1. hexagonal MgO2Zn (space group P-6m2, No. 187), biaxial ε_∥ = +2%, (0001) plane: DFT-LDA V/N 11 Å3/atom